Calculated properties

According to DFT (r2SCAN), tetragonal Al4N3P [I-42m] has a D_calc of 3.019 g/cm3, an average nearest-neighbor distance of 1.966 Å, a lattice constant a of 4.690 Å, a c of 9.046 Å and an Al-site bond length averaged over the 4 nearest neighbours of 2.017 Å.
According to DFT (r2SCAN), Ba2AgAu6Ga [R-3m] has a N(EF) of 0.40 per eV per atom.
According to r²SCAN+U shifted to the HSE06 gap, Tl2UBr4F2 [C2/m] has an E_onset (direct absorption, α = 1/μm) of 4.10 eV, a calculated absorption onset relative to the band gap of 0.66 eV, an E_onset (direct absorption, α = 10/μm) of 5.19 eV, a direct contribution to the absorption coefficient at 589 nm of 0.00 per μm and a theoretical maximum power conversion efficiency of a 0.5 μm thick solar cell from direct absorption of 0.1 %.
At the DFT (r2SCAN) level, tetragonal La5Sr [P4/mmm] shows a ħω_p of 2.10 eV, a root mean square (RMS) electron velocity on the Fermi surface of 2.97 ×10⁵ m/s, a resistivity–mean free path product (ρλ) of 34.6 ×10⁻¹⁶ Ω m², a minimum plasma energy ħω_p of 0.76 eV, a highest plasma frequency ωp in any direction of 2.52 eV and a ρλ product along the best axis of 24.3 ×10⁻¹⁶ Ω m².
According to DFT (PBEsol), tetragonal BaCoLaMg2 [P4/mmm] has a volume per atom of 27.4 A^3/atom.
According to r²SCAN+rVV10 with HSE06 band edges, a native copper interstitial in chalcopyrite copper aluminum ditelluride has a (+/0) thermodynamic transition level above the valence band edge of 1.34 eV, a (+/0) thermodynamic transition level below the conduction band edge of 0.92 eV, a (0/-) thermodynamic transition level above the valence band edge of 1.46 eV and a (0/-) thermodynamic transition level below the conduction band edge of 0.80 eV.
At the DFT (r2SCAN) level, rhombohedral F6In2ScTl [R-3] shows a principal component of the electric field gradient at the indium site of -9.01 ×10²¹ V/m², a quadrupole asymmetry parameter for indium of 0.00, an In quadrupolar coupling constant CQ (absolute value) of 168 MHz, a frequency of the uppermost In NQR line of 28.0 MHz, a principal component of the electric field gradient at the fluorine site of -2.37 ×10²¹ V/m² and a quadrupole asymmetry parameter for fluorine of 0.20.
According to hybrid DFT (HSE06), a native oxygen interstitial in glassy Sr20Ti20O60 (averaged over sites, EF = E_VBM, relative to O2 molecules) (remark: this method failed its lab check; a learned potential made the glass) has a ΔHf of the defect, charge state +1 of -0.91 eV, a ΔHf of the defect, charge state 0 of 0.43 eV, a ΔHf of the defect, charge state -1 of 2.94 eV and a ΔHf of the defect, charge state -2 of 4.45 eV.
At the DFT (r2SCAN) level, amorphous Fe74Sn26 (remark: a learned potential made the glass; some cells are partly ordered; this method failed its lab check) shows a lattice thermal conductivity at 300 K of 0.58 W/(m K).
According to LAK, monoclinic silver carbonate (at p = 10 GPa) has a calculated bandgap energy of 1.12 eV. In the lab, Ag2CO3 (monoclinic, P21/m) at ambient pressure shows a band gap of 2.5 eV.
At the r²SCAN+SOC level, hexagonal AuKTe [P63/mmc] (remark: The undoped crystal's own electrons and holes change the coefficient by 10 μV/K or more up to 10²⁰ per cm³ at 300 K, up to 10²⁰ at 600 K and up to 10²⁰ at 900 K, and the second set's often at heavier doping and lower temperature too. Those values, of which some even have their sign reversed, hang on the overlap, and on giving electrons and holes the same relaxation time. r2SCAN can close a real gap) shows an undoped electrical conductivity over relaxation time at 300 K of 5.8 ×10¹⁸ per Ω m s, an undoped electrical conductivity over relaxation time at 600 K of 9.8 ×10¹⁸ per Ω m s and an undoped electrical conductivity over relaxation time at 900 K of 14 ×10¹⁸ per Ω m s.
According to hybrid DFT (HSE06), orthorhombic RbIO3 (rubidium iodate) [Pmn21] has a lowest zone-centre optic mode frequency (negative when imaginary) of -25.31 cm^-1.